Calculated properties

[r2SCAN meta-GGA] Sr3Sc2O6 [I4/mmm]: volume of the conventional unit cell = 330.2 Å³, number of atoms in the cell = 22
[r2SCAN meta-GGA] Li2MoO4 [C2/c]: volume of the conventional unit cell = 279.7 Å³, number of formula units Z = 4, volume per atom = 9.990 Å³
[r2SCAN+rVV10] C12H12O3SeW [P-1]: volume of the conventional unit cell = 617.7 Å³, number of formula units Z = 2
[PET-OMat-S (machine-learned potential)] Cd3Ag2Zn2P4 [P-3m1]: volume of the conventional unit cell = 217.6 Å³, number of atoms in the cell = 11
[DFT-LDA] Sc3Ga5N8 [I-4m2]: volume of the conventional unit cell = 387.6 Å³, number of atoms in the cell = 32
[r2SCAN+rVV10] Rb2K3NaCl6 [C2/m]: volume of the conventional unit cell (24 atoms) = 731.8 Å³
[r2SCAN meta-GGA] InGaAl2N4 [I-4]: volume of the conventional unit cell (16 atoms) = 188.5 Å³
[r2SCAN meta-GGA] V5Mn4Fe [R-3m]: volume of the conventional unit cell (hexagonal axes) = 399.0 Å³, number of formula units Z = 3